C₂H₁₂O₄S (space group P2₁/c)
functional: r²SCAN+rVV10
shear modulus: 5.6 GPa
Young's modulus: 14.6 GPa
Poisson ratio: 0.30
density: 1.37 g/cm³
hydrostatic bulk modulus: 11.8 GPa
universal anisotropy index: 1.3

intermetallic LaHf₂Ir₂ (space group I4/mmm)
functional: r²SCAN
shear modulus: 32.0 GPa
Young's modulus: 89.2 GPa
Poisson ratio: 0.39
density: 13 g/cm³
hydrostatic bulk modulus: 138 GPa
universal anisotropy index: 0.49

cesium neptunate (Cs₂NpO₄) (space group I4/mmm)
functional: r²SCAN+U
shear modulus: 24 GPa
Young's modulus: 61 GPa

intermetallic YScIr₂Ga₄ (space group Amm2)
functional: r²SCAN
shear modulus: 38.7 GPa
Young's modulus: 105 GPa
Poisson ratio: 0.35
density: 9.47 g/cm³
hydrostatic bulk modulus: 114 GPa
universal anisotropy index: 2.8